Calculated properties

* cubic F6KMoTl2 (space group Fm-3m, No. 225): DFT-PBE unit-cell volume 778.4 Å³, number of atoms in the cell 40
* tetragonal Ag2MgSe4Ti (space group I-4, No. 82): DFT-HSE06 volume of the unit cell (Z = 2) 421.1 Å³
* GdSbS (space group P4/nmm): DFT-r2SCAN unit-cell volume 145.7 Å³, number of atoms in the cell 6
* tetragonal Cs3N2Pr (space group P-421m, No. 113): DFT-r2SCAN cell volume V 2916 Å³, number of atoms in the cell 48, volume per atom 60.76 Å³
* monoclinic AlCuPt2 (space group P2/m, No. 10): DFT (LDA) volume of the conventional unit cell 54.76 Å³, number of formula units Z 1
* rhombohedral Cl6CrFLi4 (space group R3, No. 146): r2SCAN+U volume of the conventional unit cell (hexagonal axes) 740.9 Å³, number of formula units Z 3
* cubic AlRu (space group P213, No. 198): DFT (LDA) cell volume V 107.6 Å³, number of atoms in the cell 8
* tetragonal As3In4Te (space group I-42m, No. 121): DFT-r2SCAN unit cell volume 505.1 Å³, number of atoms in the cell 16, volume per atom 31.57 Å³
* triclinic C24H15F6O8NS8 (space group P-1, No. 2): r2SCAN+rVV10 volume of the conventional unit cell 636.3 Å³, number of atoms in the cell 62
* orthorhombic Mg11O36SnZn24 (space group Fmm2, No. 42): r2SCANh cell volume V 3424 Å³, number of formula units Z 4, volume per atom 11.89 Å³
* orthorhombic FeMnPt2 (space group Pmmm, No. 47): PW91 unit cell volume (4 atoms) 57.63 Å³
* triclinic O7PVZr (space group P-1, No. 2): DFT-r2SCAN cell volume V 350.2 Å³, number of atoms in the cell 20
* Nd10SiO4(AsO4)9 (space group I-4): DFT-r2SCAN unit cell volume 1712 Å³, number of formula units Z 2
* ScGaN2 (space group P4/mmm): DFT-PBEsol unit-cell volume (4 atoms) 41.90 Å³
* LiAgAl2Te4 (space group I-4): DFT-r2SCAN unit cell volume (16 atoms) 486.3 Å³
* rhombohedral Ba2HSb (space group R-3m, No. 166): r2SCAN+rVV10 conventional cell volume (hexagonal axes) 391.7 Å³, number of atoms in the cell 12
* cubic perovskite PbMoO3 (space group Pm-3m): DFT-PBEsol unit-cell volume (Z = 1) 62.81 Å³, volume per atom 12.56 Å³
* ScMgRuPd (space group P4mm): DFT-r2SCAN cell volume V 64.64 Å³, number of formula units Z 1
* rhombohedral AgAl3Mg2 (space group R-3m, No. 166): DFT-r2SCAN unit cell volume (hexagonal axes, 18 atoms) 328.0 Å³
* monoclinic ClSbSe (space group C2/m, No. 12): r2SCAN+D3(BJ) volume of the unit cell (Z = 4) 330.0 Å³
* monoclinic Ga8Mg2Zn3 (space group C2/m, No. 12): DFT-r2SCAN unit cell volume 478.9 Å³, number of atoms in the cell 26, volume per atom 18.42 Å³
* rhombohedral MnO3Ru (space group R-3, No. 148): r2SCAN+U unit-cell volume (hexagonal axes, Z = 6) 326.4 Å³, volume per atom 10.88 Å³
* monoclinic F6K3Tb (space group P21/c, No. 14): DFT-PBE volume of the conventional unit cell 393.6 Å³, number of atoms in the cell 20
* Na2Zn11S12 (space group P-4m2): r2SCAN+rVV10 cell volume V 482.0 Å³, number of formula units Z 1
* orthorhombic AlNbO6Pb2 (space group Pmm2, No. 25): DFT-PBEsol conventional cell volume (10 atoms) 121.6 Å³
* trigonal As2MgSi (space group P3m1, No. 156): DFT-PBEsol unit cell volume (4 atoms) 95.61 Å³
* monoclinic AlCrLi4O6 (space group C2, No. 5): r2SCAN+U volume of the conventional unit cell 195.1 Å³, number of formula units Z 2
* Ge7P16Se7 (space group Pm): r2SCAN+rVV10 conventional cell volume 1321 Å³, number of formula units Z 2
* trigonal LiNbO3: PET-OMat-S (machine-learned potential) cell volume (hexagonal axes) 331.6 Å³, number of formula units Z 6
* orthorhombic BaISbSe2 (space group Cmcm, No. 63): DFT-PBE volume of the conventional unit cell 720.8 Å³, number of formula units Z 4, volume per atom 36.04 Å³
* orthorhombic CuIrS4Sn (space group Imma, No. 74): DFT-PBEsol unit cell volume (Z = 4) 515.3 Å³
* trigonal Cu2LaSb2Zr (space group P-3m1, No. 164): BEEF-vdW cell volume V 133.3 Å³, number of formula units Z 1